Simulation summary

compound & space group & method & result \\
\hline
IrNi₃ & C2/m & DFT-r2SCAN & Ir-projected spin moment magnitude from a calculation with spin-orbit coupling 0.51 μ_B; net spin magnetic moment including spin–orbit interaction 2.62 μB per formula unit \\
PtV₂Si₂ & P4/mbm & DFT-r2SCAN & V-projected spin moment magnitude from a calculation with spin-orbit coupling 1.71 μ_B \\